DFT results

NiBe2Zn in Fm-3m by r2SCAN meta-GGA -> ρ(300 K) 6 micro-ohm cm
Sr center in 4-nm-thick Ga$_{19}$In$_{17}$N$_{36}$ by VASP (HSE06 on PBE+U geometries) -> energy of the defect level above the VB edge 0.7932 eV, base-10 logarithm of the SRH lifetime τ$_{SRH}$ -8.99 s, internal QE at a drive current density of 1000 A/cm² 9.97 %
UCs$_{4}$O$_{5}$ in I4/m, no. 87 by r²SCAN+rVV10 -> magnetization M 0.0 μ_B/atom
YGeSbO6 in R3 by HSE06 hybrid DFT -> E$_{form}$ -2.2 eV/atom
ZnIO$_{4}$H in Cc, no. 9 by r²SCAN+rVV10 -> calculated band gap 3.9 eV
BiSbTe$_{3}$ in R3m, no. 160, 2D form, 3 layers by PBE+D3(BJ) -> cleaving energy 0.5 J/m^2
GaCuGe in F$\bar{4}$3m, no. 216 by r2SCAN meta-GGA -> crystallographic density D$_{x}$ 7.00 g cm⁻³, cohesion energy 3.51 eV/atom, density of states at the Fermi energy 0.293 per eV per atom
Li$_{3}$OCl in Pm$\bar{3}$m, no. 221 by r²SCAN+rVV10 -> E$_{form}$ -2.0 eV/atom
CdHf$_{2}$ in I4/mmm, no. 139 by DFT (PBEsol) -> elastic tensor component C$_{13}$ 79.48 GPa, elastic tensor component C$_{33}$ 132.2 GPa, elastic tensor component C$_{44}$ 68.65 GPa, VRH Poisson's ratio 0.297, polycrystalline longitudinal elastic wave velocity v$_{l}$ 3.601 km s⁻¹, transverse acoustic velocity v$_{T}$ in polycrystalline form 1.935 km s⁻¹
Be$_{2}$Sc$_{3}$Si$_{2}$As in P$\bar{6}$m2, no. 187 by r²SCAN+rVV10 -> crystallographic density D$_{x}$ 3.59 g cm⁻³, energy relative to the most stable decomposition products 38 meV/atom, cohesion energy 4.98 eV/atom, density of states at the Fermi energy 0.23 per eV per atom
SnGeI$_{4}$ in P2/c, no. 13 by a calculation of effective masses (r²SCAN on HSE06+D3's structure, without spin-orbit coupling) -> smallest principal effective mass of holes 0.54 mₑ, largest principal effective mass of holes 1.51 mₑ, splitting between the top two valence bands at the VBM 0.35 eV, smallest vertical gap to the next band up among states near the conduction band edge 0.42 eV, closest approach in energy of the top valence band to the next lower band around the VBM 0.07 eV, energy separation between the CBM and the opposite-spin conduction band edge 0.00 eV
Ti$_{2}$CoSe$_{4}$ in C2/m, no. 12, double counting: fixed, kelvin: 600 by PBEsol+DMFT at 600 K with a fixed double counting -> magnetic-ion contribution to the states at the poorer edge of the DMFT gap (0 if there is no gap or a wide band sets it) 0.0 %
PmTeCl in P4/nmm, no. 129 by PBEsol, harmonic -> PBEsol highest phonon frequency ω$_{max}$ 276 cm-1, largest imaginary phonon frequency from PBEsol (shown as negative, 0 if none) 0 cm-1, PBEsol frequency of the lowest zone-center optical mode (imaginary given as negative) 67 cm-1, PBEsol tellurium phonon band center 101 cm-1, Te RMS thermal displacement per Cartesian direction at 298 K from PBEsol 0.089 Å, Te RMS thermal displacement per Cartesian direction at 0 K from PBEsol 0.038 Å
PbK$_{2}$O$_{3}$ in Pnma, no. 62 by r2SCAN meta-GGA -> crystallographic density D$_{x}$ 5.00 g cm⁻³, energy relative to the most stable decomposition products 27 meV/atom, cohesion energy 3.55 eV/atom
Bi$_{2}$YO$_{3}$Cl$_{3}$ in C2/m, no. 12 by r²SCAN+D4 -> calculated E$_{g}$ (direct) 4.34 eV
TlSc$_{3}$N in Pm$\bar{3}$m, no. 221 by DFT (PBE) -> crystallographic density D$_{x}$ 6.56 g cm⁻³, energy relative to the most stable decomposition products -129 meV/atom, cohesion energy 4.99 eV/atom, density of states at the Fermi energy 0.48 per eV per atom
SnHgSr$_{2}$ in Fm$\bar{3}$m, no. 225 by r²SCAN+rVV10 -> magnetization M 0.0 μ_B/atom
CuNaO in Cmcm, no. 63 by HSE06 hybrid DFT -> calculated band gap 2.4 eV
Nb$_{3}$KS$_{6}$ in P2$_{1}$/m, no. 11 by r2SCAN meta-GGA -> magnetization M 0.0 μ_B/atom
ZrAg$_{2}$Cl$_{6}$ in P$\bar{3}$1m, no. 162 by DD-r²SCANH with spin-orbit coupling -> E$_{g}$^dir − E$_{g}$ (DD-r2SCANH) 0.16 eV
AlInP$_{2}$ in P3m1, no. 156, +0.8% biaxial strain in the (0001) plane by GFN1-xTB (tight binding) -> E$_{strained}$ − E$_{unstrained}$ 1.172 meV/atom, direction-averaged in-plane stress σ$_{ip}$ (positive for tension) 1.079 GPa
NbTaC$_{2}$ in R$\bar{3}$m, no. 166 by DFT (PBEsol) -> elastic tensor component C$_{13}$ 210.7 GPa, elastic tensor component C$_{33}$ 573.9 GPa, elastic tensor component C$_{44}$ 265.7 GPa, VRH Poisson's ratio 0.223, polycrystalline longitudinal elastic wave velocity v$_{l}$ 7.505 km s⁻¹, transverse acoustic velocity v$_{T}$ in polycrystalline form 4.483 km s⁻¹
TiOI in Pmmn, no. 59 by r²SCAN+U+rVV10 (remark: the magnetic order is undecided) -> magnetization M 0.3 μ_B/atom
Mg$_{2}$BaSb$_{2}$ in P$\bar{3}$m1, no. 164, at 3 GPa by LDA (VWN) -> calculated smallest valence-to-conduction band gap at the same k-point 1.519 eV